r2SCAN with HSE06 band edges run on CdBe2Se3 (Fdd2), missing Be atom, site 8a at 0 0 0.5 (remark: further charges may be stable) finished: zero-phonon line for electron capture in charge state -1 = 2.20 eV, Franck–Condon relaxation energy on electron trapping by the -1 charge state = 0.46 eV, avg. phonon energy (e⁻ capture at q = -1) = 38 meV, lower bound on the Huang–Rhys factor S for electron capture in charge state -1 = 12.3, classical CC-diagram barrier to nonradiative electron trapping by a defect of charge -1 = 1.62 eV, free-to-bound emission peak (radiative electron capture, initial q = -1) = 1.73 eV
r2SCAN with HSE06 band edges run on MgBeS2 (I-42d), Fe-on-Mg substitution (remark: further charges may be stable) finished: zero-phonon line for electron capture in charge state +1 = 2.79 eV, Franck–Condon relaxation energy on electron trapping by the +1 charge state = 0.38 eV, avg. phonon energy (e⁻ capture at q = +1) = 56 meV, lower bound on the Huang–Rhys factor S for electron capture in charge state +1 = 6.8, classical CC-diagram barrier to nonradiative electron trapping by a defect of charge +1 = 3.84 eV, free-to-bound emission peak (radiative electron capture, initial q = +1) = 2.41 eV
r2SCAN with HSE06 band edges run on SbO(AsO4) (P2_12_12_1), native Sb interstitial (remark: further charges may be stable) finished: zero-phonon line for electron capture in charge state +2 = 2.00 eV, Franck–Condon relaxation energy on electron trapping by the +2 charge state = 1.37 eV, avg. phonon energy (e⁻ capture at q = +2) = 32 meV, lower bound on the Huang–Rhys factor S for electron capture in charge state +2 = 43.1, classical CC-diagram barrier to nonradiative electron trapping by a defect of charge +2 = 0.07 eV
r2SCAN+rVV10 with HSE06 band edges run on BaCa5Te6 (C2/m), native Te interstitial finished: zero-phonon line for electron capture in charge state +1 = 2.07 eV, Franck–Condon relaxation energy on electron trapping by the +1 charge state = 0.28 eV, avg. phonon energy (e⁻ capture at q = +1) = 19 meV, lower bound on the Huang–Rhys factor S for electron capture in charge state +1 = 14.5, classical CC-diagram barrier to nonradiative electron trapping by a defect of charge +1 = 2.85 eV, free-to-bound emission peak (radiative electron capture, initial q = +1) = 1.79 eV